{"formula": "CuAgCoBr4", "sg": "I-4", "xc": "SOGGA", "wavenumber of the lowest-lying optical phonon at the Brillouin zone centre (negative if imaginary) [cm-1]": 34.74}
{"formula": "rhombohedral Sn4SSeTe2", "sg": "R3m", "case": "+3.6% (11-20) biaxial strain, out-of-plane dimension fixed", "xc": "DFT-PBEsol", "remark": "doubtful: the cells may differ in a second way, such as a distortion that only some of them made, so their differences needn't come from the stated change", "wavenumber of the lowest-lying optical phonon at the Brillouin zone centre (negative if imaginary) [cm-1]": 39.36}